DFT results

At the r2SCAN level, Cu7In3:Ag,Pb (6 Ag_Cu per 28 Cu sites, 5 Pb_In per 12 In sites) (remark: it fails the test of stability) shows a volume change on forming from the elements of -6.85 %, a heat of formation of 0.0641 eV/atom and an energy above competing phases of 0.090 eV/atom.

According to r2SCAN, AuPb3:Zn,Al (3 Zn_Au per 8 Au sites, 10 Al_Pb per 24 Pb sites) (remark: it fails the test of stability) has a volume change on forming from the elements of 7.89 %, a heat of formation of -0.00637 eV/atom and an energy above competing phases of 0.22 eV/atom.

According to r2SCAN, Co-doped Pd5In3 (Co on 2/20 Pd sites) (remark: it fails the test of stability) has a volume change on forming from the elements of -12.4 %, a heat of formation of -0.494 eV/atom and an energy above competing phases of 0.054 eV/atom.

At the r2SCAN level, Ni2Al3 with Zn on 4 of 8 Ni sites and Sb on 6 of 12 Al sites (remark: it fails the test of stability) shows a volume change on forming from the elements of -4.40 %, a heat of formation of -0.106 eV/atom and an energy above competing phases of 0.25 eV/atom.

According to r2SCAN, Au10In3 has a volume change on forming from the elements of -6.59 %, a heat of formation of -165 kJ/mol, an energy above competing phases of -1.6 kJ/mol, a Young's modulus of 48.6 GPa, a bulk modulus of 131 GPa and a shear modulus of 17 GPa.

According to r2SCAN, Pd3In has a volume change on forming from the elements of -10.07 %, a heat of formation of -197.68 kJ/mol, an energy above competing phases of -30.92 kJ/mol, a Young's modulus of 140.900 GPa, a bulk modulus of 161.3 GPa and a shear modulus of 52.0 GPa.

According to r2SCAN, FeSn2:Cu,Sb (2 Cu_Fe per 8 Fe sites, 6 Sb_Sn per 16 Sn sites) (remark: it fails the test of stability) has a volume change on forming from the elements of -13.3 %, a heat of formation of 0.131 eV/atom and an energy above competing phases of 0.16 eV/atom.

At the r2SCAN level, Pd-doped Au7In3 (Pd on 13/42 Au sites) shows a volume change on forming from the elements of -7.02 %, a heat of formation of -0.315 eV/atom and an energy above competing phases of -0.015 eV/atom.

At the r2SCAN level, CoSb3:Pd,Pb (4 Pd_Co per 8 Co sites, 12 Pb_Sb per 24 Sb sites) (remark: it fails the test of stability) shows a volume change on forming from the elements of -1.28 %, a heat of formation of -0.0577 eV/atom and an energy above competing phases of 0.1012 eV/atom.

According to r2SCAN, Pb-doped AuZn3 (Pb on 5/24 Zn sites) (remark: it fails the test of stability) has a volume change on forming from the elements of 4.76 %, a heat of formation of -0.0897 eV/atom and an energy above competing phases of 0.068 eV/atom.

According to r2SCAN, Cu10Sn3:Au,Zn (4 Au_Cu per 20 Cu sites, 1 Zn_Sn per 6 Sn sites) has a volume change on forming from the elements of -6.22 %, a heat of formation of -0.0225 eV/atom and an energy above competing phases of 0.050 eV/atom.

According to r2SCAN, PdIn:Cu,Sb (1 Cu_Pd per 10 Pd sites, 4 Sb_In per 10 In sites) (remark: it fails the test of stability) has a volume change on forming from the elements of -10.89 %, a heat of formation of -0.3802 eV/atom and an energy above competing phases of 0.1065 eV/atom.

At the r2SCAN level, Cu6Sn5 with Fe on 2 of 12 Cu sites and Sb on 2 of 10 Sn sites shows a volume change on forming from the elements of -7.34 %, a heat of formation of -0.00442 eV/atom and an energy above competing phases of 0.033 eV/atom.

At the r2SCAN level, bulk CuBi shows a volume change on forming from the elements of -6.84 %, a heat of formation of 16.32 kJ/mol, an energy above competing phases of 16.32 kJ/mol, a Young's modulus of 28.600 GPa, a bulk modulus of 35.7 GPa and a shear modulus of 10.5 GPa.

At the r2SCAN level, Pb-doped Cu3Al (Pb on 1/6 Al sites) (remark: it fails the test of stability) shows a volume change on forming from the elements of -4.87 %, a heat of formation of -0.112 eV/atom and an energy above competing phases of 0.056 eV/atom.

At the r2SCAN level, Au5Sn:Pd,Al (2 Pd_Au per 20 Au sites, 1 Al_Sn per 4 Sn sites) (remark: it fails the test of stability) shows a volume change on forming from the elements of -2.87 %, a heat of formation of -0.112 eV/atom and an energy above competing phases of 0.046 eV/atom.

According to r2SCAN, bulk Pt2Al3 has a volume change on forming from the elements of 1.74 %, a heat of formation of -525 kJ/mol and an energy above competing phases of -28.5 kJ/mol.

According to r2SCAN, Pd-doped Ni13In9 (Pd on 6/13 Ni sites) has a volume change on forming from the elements of -12.6 %, a heat of formation of -0.330 eV/atom and an energy above competing phases of 0.053 eV/atom.

At the r2SCAN level, Cu10Sn3:Ni,Pb (2 Ni_Cu per 20 Cu sites, 2 Pb_Sn per 6 Sn sites) (remark: it fails the test of stability) shows a volume change on forming from the elements of -8.88 %, a heat of formation of 0.0456 eV/atom and an energy above competing phases of 0.0956 eV/atom.

According to r2SCAN, Cu11Sb3:Ni,Pb (4 Ni_Cu per 22 Cu sites, 1 Pb_Sb per 6 Sb sites) (remark: it fails the test of stability) has a volume change on forming from the elements of -12.6 %, a heat of formation of 0.0647 eV/atom and an energy above competing phases of 0.15 eV/atom.

According to r2SCAN, Ni-doped AuSn4 (Ni on 2/4 Au sites) has a volume change on forming from the elements of -3.09 %, a heat of formation of -0.0900 eV/atom and an energy above competing phases of 0.019 eV/atom.

At the r2SCAN level, bulk CuZn shows a volume change on forming from the elements of -3.83 %, a heat of formation of -20.8 kJ/mol, an energy above competing phases of -1.36 kJ/mol, a Young's modulus of 101 GPa, a bulk modulus of 134 GPa and a shear modulus of 37 GPa.

According to r2SCAN, Pd2Sn:Co,Zn (2 Co_Pd per 16 Pd sites, 2 Zn_Sn per 8 Sn sites) (remark: it fails the test of stability) has a volume change on forming from the elements of -10.04 %, a heat of formation of -0.4519 eV/atom and an energy above competing phases of 0.0822 eV/atom.

According to r2SCAN, bulk PdGa has a volume change on forming from the elements of -13.5 %, a heat of formation of -128.0 kJ/mol, an energy above competing phases of -20 kJ/mol, a Young's modulus of 152 GPa, a bulk modulus of 148 GPa and a shear modulus of 57 GPa.